a dielectric-dependent hybrid + SOC predicts that Ba0.5Pb0.5HfO3/Ba0.5Pb0.5Sn0.75Ti0.25O3 on Ba0.5Pb0.5HfO3(001) has a barrier height for holes going from the first layer to the second layer of 0.481 eV, a computed band gap of the first layer of 4.485 eV and a computed band gap of the second layer of 3.900 eV. DFT-r2SCAN gives the Rh-Ga compound RhGa3 in Cmcm, #63 an intraband plasma frequency of 4.44 eV, a Fermi-surface rms average of v_F of 6.23 ×10⁵ m/s, a ρ·λ of 16.3 ×10⁻¹⁶ Ω m², a min. plasma freq. of 3.66 eV, a ħω_p (max) of 4.91 eV and an electrical resistivity times electron mean free path (ρ·λ) for transport along the best axis of 14.4 ×10⁻¹⁶ Ω m². Measurements on PdP2 (C2/c) find a band gap of 0.65 eV. DFT-HSE06 gives PdP2 (palladium diphosphide) in C2/c, #15 a computed energy gap of 1.0 eV. DFT-r2SCAN gives Fe6IrGe (iron iridium germanide) in R-3m, #166 a bandwidth of hyperbolic dispersion of 0.00 eV and a mean interband ε″ (800–2500 nm) of 40. DFT-r2SCAN gives the (100) surface of Dy-Cu-Ag compound DyCu4Ag in F-43m, #216 (terminated by half a plane of Ag, with 2 Cu beneath) a tensile surface stress τ averaged over in-plane directions of 0.8 N/m. DFT-r2SCAN predicts that CsBa2BiO5 (cesium barium bismuth oxide) in Immm, #71 has a hole effective mass along [001] of 2.1 m₀, an effective mass of holes in the b direction of 3.7 m₀ and a hole mass along the a-axis of 4.3 m₀. DFT-r2SCAN gives YScPd2Al4 in Amm2 a nearest-neighbour Pd–Al distance of 2.54 angstrom, a nearest-neighbour Sc–Pd distance of 2.79 angstrom and a nearest-neighbour Y–Pd distance of 2.81 angstrom. r2SCAN+rVV10 gives the niobium nitride (100)–single-layer antimonene interface (remark: the sheet didn't stay whole) an interlayer distance of 2.857 angstrom, a contact work function of 3.186 eV and a vacuum level change (sheet-covered minus bare surface) of 0.731 eV. DFT-PBEsol gives the Fe-Pd compound FePd5 in Cmmm, #65 a majority-spin plasma energy of 4.5 eV, a majority-spin electronic density of states N_↑(E_F) of 0.27 per eV per atom, a λ_ep for majority-spin carriers of 0.12, a λ_tr (majority spin) of 0.12, a minority-spin plasma energy of 3.0 eV and a N(E_F) for minority spin of 0.68 per eV per atom. r2SCAN+rVV10 shifted to the HSE06 gap gives Ag2InAlSe4 (silver indium aluminum selenide) in I-4, #82 a static refractive index n(0) of 2.57, an electronic dielectric constant of 6.61, a real part of the complex refractive index at 589 nm of 2.85, an optical anisotropy Δn in the long-wavelength limit of 0.033, a birefringence (λ = 589 nm) of 0.091 and a threshold energy for direct absorption of 1 per micrometer of 1.74 eV. r2SCAN+rVV10 predicts that NiC2N2Se2 in C2/m has a magnetic moment per atom of 0.3 μB/atom. DFT-r2SCAN gives Gd2Ta2O7Cl2 in C2/m, #12 a per-atom electron population of the occupied O(2p) states of 4.9, a centre of gravity of the occupied O 2p states with respect to the top of the valence band of -2.25 eV, a per-atom electron population of the occupied Cl(3p) states of 5.4 and a centre of gravity of the occupied Cl 3p states with respect to the top of the valence band of -1.42 eV. DFT-HSE06 gives the (110) surface of Zn2Sn2AsP3 in C2 (ending in half a plane of Zn over As, from the bulk band edges) a surface ionization potential of 5.1 eV. PET-OMAD-S (machine-learned potential) gives Al5P4As in I-4m2, #119 an atomic volume of 21 A^3/atom. DFT-PBEsol gives SrCdCu4O6 in Pmm2 (+2.4% biaxial strain in the (001) plane) a lowest Γ-point phonon frequency excluding acoustic modes (imaginary reported as negative) of 52.58 cm⁻¹. DFT-r2SCAN predicts that Ho5O4(TeO3)2Cl3 in C2/m, #12 has an electron effective mass m* of 1.20 m₀. r2SCAN+rVV10 predicts that Rb2UOS3 in Immm, #71 has a per-atom electron population of the occupied Rb(4p) states of 6.0, a centre of gravity of the occupied Rb 4p states with respect to the top of the valence band of -9.83 eV, a per-atom electron population of the occupied U(6d) states of 2.5, a centre of gravity of the occupied U 6d states with respect to the top of the valence band of -4.15 eV, a per-atom electron population of the occupied U(5f) states of 2.7 and a centre of gravity of the occupied U 5f states with respect to the top of the valence band of -1.71 eV. r2SCAN with HSE06 band edges predicts that Zr vacancy in Zr3O3N2 in Cmcm (site 4c at 0 0.19 0.25) has a zero-phonon line (ZPL) for electron capture at q = +1 of 2.16 eV, a d_FC (electron capture, initial charge state +1) of 1.09 eV, a ⟨ħω⟩ (e⁻ capture, initial q = +1) of 74 meV, a lower limit on the Huang–Rhys factor for electron capture by a center of charge +1 of 14.8, a classical nonradiative multiphonon (NMP) barrier for electron capture in charge state +1 of 0.26 eV and a luminescence peak if a centre of charge +1 captures an electron radiatively of 1.07 eV. r2SCAN+rVV10 gives Ni3Be2Si (nickel beryllium silicide) in P-3m1, #164 a mass per unit volume of 6.53 g/cm3, an energy relative to competing phases of 4 meV/atom, an atomisation energy per atom of 5.05 eV per atom and a density of states at the Fermi level of 0.47 per eV per atom. r2SCAN with HSE06 band edges gives Ga vacancy in LiGaSi2O6 in C2/c (in the growth that favours it most) (remark: The perfect crystal gains by a distortion that a defect or a carrier set off in another calculation, so it is probably unstable at 0 K, and these numbers are for the undistorted form) an energy of formation for net charge +1 with the electron chemical potential at the VBM of 4.50 eV, an energy of formation for net charge 0 with the electron chemical potential at the VBM of 6.39 eV, an energy of formation for net charge -1 with the electron chemical potential at the VBM of 8.50 eV, an energy of formation for net charge -2 with the electron chemical potential at the VBM of 10.12 eV and an energy of formation for net charge -3 with the electron chemical potential at the VBM of 13.70 eV. r2SCAN+rVV10 gives the dititanium nitride (111)–palladium(001) interface an interfacial distance of 1.92 angstrom. DFT-r2SCAN predicts that ErMn2Si2 in I4/mmm (remark: metallic, and in good metals electrons carry most of the heat) has a bulk-to-shear modulus ratio of 1.48, a longitudinal sound velocity of 5.94 km s⁻¹, a shear wave velocity of 3.54 km s⁻¹, a mean sound velocity v_m of 3.92 km s⁻¹, a Debye temperature θ_D of 469 K and a minimum lattice thermal conductivity κ_min of 1.2 W/m-K. r2SCAN + SOC gives ZnWN2 (zinc tungsten nitride) in P63mc, #186 (remark: The undoped crystal's own electrons and holes change the coefficient by 10 μV/K or more up to 10¹⁹ per cm³ at 300 K, up to 10²⁰ at 600 K and up to 10²⁰ at 900 K, and the second set's often at heavier doping and lower temperature too. Those values, of which some even have their sign reversed, hang on the overlap, and on giving electrons and holes the same relaxation time. r2SCAN can close a real gap. HSE06 gives these bands a gap of 0.35 eV) an undoped Seebeck coefficient α at 300 K (scattering rate ∝ DOS) of 31 μV/K, an undoped Seebeck coefficient α at 600 K (scattering rate ∝ DOS) of 38 μV/K and an undoped Seebeck coefficient α at 900 K (scattering rate ∝ DOS) of 45 μV/K. DFT-PBEsol predicts that BaCdO2 (barium cadmium oxide) in R-3m, #166 has a lowest Γ-point phonon frequency excluding acoustic modes (imaginary reported as negative) of 72.84 cm⁻¹, an average ε_∞ of 5.306, a long-wavelength index of refraction (isotropic average) of 2.303 and a signed birefringence (n_ε − n_ω) of -0.099.